| Compound | Space group | Case | experimental value | Theory | Remark | Result |
|---|---|---|---|---|---|---|
| rocksalt cadmium sulfide | - | F_S defect | CdS (P63mc): defect level below the conduction band = 35.1 meV (for F, donor, S site), defect level below the conduction band = 35.1 meV (for F, donor) | r2SCAN with HSE06 band edges | - | E(+/0) - E_VBM 1.23 eV; E_CBM - E(+/0) 0.00 eV |
| Ba3As14 | P21/c | O on As's site, site 4e at 0.39 0.56 0.82 | - | HSE06 | further charges may be stable | E(+/-) - E_VBM 0.92 eV; E_CBM - E(+/-) 0.84 eV |
| Sn₅(BF₄)F₉ | P2₁/c | In_Sn defect, site 4e at 0.38 0.16 1.0 | - | HSE06 | - | E(+/-) - E_VBM 2.05 eV; E_CBM - E(+/-) 2.88 eV |
| amorphous HfO₂ | - | Clᵢ defect, mean over sites | - | HSE06 | this method failed its lab check; a learned potential made the glass | E(+/0) - E_VBM 2.02 eV; E_CBM - E(+/0) 3.60 eV; E(0/-) - E_VBM 1.19 eV; E_CBM - E(0/-) 4.42 eV; E(+/-) - E_VBM 1.61 eV; E_CBM - E(+/-) 4.01 eV |
| CuAuSe4 | P21/m | interstitial H | - | DD-RSH-CAM | - | E(+/0) - E_VBM 0.38 eV; E_CBM - E(+/0) 0.02 eV |
| beta-Ga2Se3 | Cc | Mg on Ga's site, site 4a at 0 0.09 0 | - | DD-RSH-CAM | further charges may be stable | E(0/-) - E_VBM 0.52 eV; E_CBM - E(0/-) 2.00 eV |
| ordered Hf₀.₅Zr₀.₅O₂ | Pc | F_O–Al_Zr pair, an ordered alloy | - | HSE06 | - | E(+/0) - E_VBM 0.65 eV; E_CBM - E(+/0) 4.93 eV; E(0/-) - E_VBM 5.40 eV; E_CBM - E(0/-) 0.18 eV; E(-/2-) - E_VBM 5.49 eV; E_CBM - E(-/2-) 0.09 eV |
| Si2(CN2)N2 | Aea2 | Ti on C's site | - | HSE06 | further charges may be stable | E(3-/4-) - E_VBM 5.64 eV; E_CBM - E(3-/4-) 0.15 eV |
| stannite CuZn₂GaSe₄ | - | V_Cu defect | - | HSE06 | - | E(0/-) - E_VBM 0.06 eV; E_CBM - E(0/-) 1.74 eV |
| lead zirconate | Pbam | V_Zr defect | - | HSE06 | The perfect crystal gains by a distortion that a defect or a carrier set off in another calculation, so it is probably unstable at 0 K, and these numbers are for the undistorted form | E(4+/2-) - E_VBM 0.66 eV; E_CBM - E(4+/2-) 3.23 eV; E(2-/4-) - E_VBM 0.80 eV; E_CBM - E(2-/4-) 3.09 eV |
| hexagonal lanthanum oxide | P3̄m1 | V_La defect | - | r2SCAN with HSE06 band edges | further charges may be stable | E(3+/2+) - E_VBM 0.45 eV; E(2+/+) - E_VBM 0.84 eV; E_CBM - E(2+/+) 4.45 eV; E(+/-) - E_VBM 1.11 eV; E_CBM - E(+/-) 4.18 eV; E(-/3-) - E_VBM 1.36 eV |
| Zr3SiO8 | I-42m | Nb on Zr's site, site 4d at 0 0.5 0.25 | - | r2SCAN with HSE06 band edges | - | E(0/-) - E_VBM 4.44 eV; E_CBM - E(0/-) 1.22 eV |
| germanium | - | V_Ge–S_Ge pair | - | HSE06 | - | E(+/0) - E_VBM 0.02 eV; E_CBM - E(+/0) 0.73 eV; E(0/-) - E_VBM 0.27 eV; E_CBM - E(0/-) 0.48 eV; E(-/2-) - E_VBM 0.47 eV; E_CBM - E(-/2-) 0.28 eV |
| Pr₂(HPO₃)₃·H₂O | P2₁/c | Prᵢ defect | - | r2SCAN with HSE06 band edges | 4f levels left out | E(3+/2+) - E_VBM 4.11 eV; E_CBM - E(3+/2+) 3.32 eV; E(2+/+) - E_VBM 5.08 eV; E_CBM - E(2+/+) 2.34 eV; E(+/0) - E_VBM 5.12 eV; E_CBM - E(+/0) 2.31 eV |
| olivine-type magnesium thioaluminate | - | Alᵢ defect | - | r2SCAN with HSE06 band edges | further charges may be stable | E(3+/+) - E_VBM 2.30 eV; E_CBM - E(3+/+) 1.76 eV |
| α-tellurium dioxide | P4₁2₁2 | Nb_Te defect | - | r2SCAN with HSE06 band edges | further charges may be stable | E(+/-) - E_VBM 2.98 eV; E_CBM - E(+/-) 1.18 eV |
| AgGaTe2 | I-42d | interstitial H | - | r2SCAN+rVV10 with HSE06 band edges | - | E(+/-) - E_VBM 0.65 eV; E_CBM - E(+/-) 0.60 eV |
| CuGaTeS | Cc | Ga_Cu defect | - | r2SCAN with HSE06 band edges | further charges may be stable | E(2+/0) - E_VBM 0.96 eV; E_CBM - E(2+/0) 0.67 eV |
| YGaS₃ | Ama2 | F_S defect, site 4b at 0.25 0.39 0.71 | - | r2SCAN+rVV10 with HSE06 band edges | - | E(+/0) - E_VBM 1.88 eV; E_CBM - E(+/0) 0.96 eV; E(0/-) - E_VBM 2.02 eV; E_CBM - E(0/-) 0.83 eV |
| SrCa₈As₆ | R3̄ | V_Ca defect, site 6c at 0 0 0.33 | - | r2SCAN+rVV10 with HSE06 band edges | - | E(0/-) - E_VBM 0.04 eV; E_CBM - E(0/-) 2.01 eV; E(-/2-) - E_VBM 0.16 eV; E_CBM - E(-/2-) 1.89 eV |
| I-copper tungsten sulfide | I4̄2m | Cl_S defect | - | HSE06 | - | E(+/0) - E_VBM 1.28 eV; E_CBM - E(+/0) 1.05 eV |
| ordered CdTe₀.₇₅S₀.₂₅ | Pmm2 | S_Cd defect, site 1a at 0 0 0 | - | r2SCAN+rVV10 with HSE06 band edges | further charges may be stable | E(+/0) - E_VBM 0.19 eV; E_CBM - E(+/0) 1.16 eV; E(0/2-) - E_VBM 1.06 eV; E_CBM - E(0/2-) 0.29 eV |
| Ta2PdS6 | C2/m | interstitial S | - | r2SCAN+rVV10 with HSE06 band edges | further charges may be stable | E(2+/0) - E_VBM 0.16 eV; E_CBM - E(2+/0) 0.15 eV |
| ordered MgBr₀.₅Cl₁.₅ | R3̄m | V_Br defect | - | r2SCAN+rVV10 with HSE06 band edges | further charges may be stable | E(+/0) - E_VBM 4.38 eV; E_CBM - E(+/0) 2.14 eV; E(0/-) - E_VBM 5.00 eV; E_CBM - E(0/-) 1.52 eV |
| olivine-type Mg₂SnS₄ | - | Cr_Sn defect | - | r2SCAN with HSE06 band edges | - | E(-/2-) - E_VBM 3.13 eV; E_CBM - E(-/2-) 0.11 eV; E(2-/4-) - E_VBM 3.14 eV; E_CBM - E(2-/4-) 0.11 eV |
| beta-Ga2O3 | C2/m | Be on Ga's site next to N on O's site | - | HSE06 | Be_Ga–N_O(+2) has rearranged away from the named sites; the host may rearrange around Be_Ga–N_O(+2); Be_Ga–N_O(+1) is lower with its parts further apart | E(2+/+) - E_VBM 1.61 eV; E_CBM - E(2+/+) 2.57 eV |
| tungsten dichloride dioxide | Pmc2₁ | Clᵢ defect | - | DD-RSH-CAM | - | E(+/0) - E_VBM 3.15 eV; E_CBM - E(+/0) 1.48 eV; E(0/-) - E_VBM 4.31 eV; E_CBM - E(0/-) 0.32 eV |
| cassiterite (tin dioxide) | - | F_O defect | - | DD-RSH-CAM | further charges may be stable | E(+/0) - E_VBM 4.11 eV; E_CBM - E(+/0) 0.03 eV |
| TbErAg₂Se₄ | Cmm2 | V_Se defect, site 4e at 0 0.3 0.28 | - | r2SCAN with HSE06 band edges | further charges may be stable; 4f levels left out | E(2+/0) - E_VBM 0.62 eV; E_CBM - E(2+/0) 1.20 eV |
| Sr₂ZnSbP | P2₁/m | V_P defect | - | DD-RSH-CAM | further charges may be stable | E(+/0) - E_VBM 1.10 eV; E_CBM - E(+/0) 0.03 eV |
| InTe | R3m | I on Te's site, site 3a at 0 0 0.49 | - | HSE06 | - | E(+/-) - E_VBM 0.79 eV; E_CBM - E(+/-) 0.23 eV |
| m-zirconia | - | Oᵢ–Ti_Zr pair | - | r2SCAN | - | E(2+/+) - E_VBM 0.20 eV; E(+/0) - E_VBM 0.64 eV; E(0/2-) - E_VBM 1.55 eV |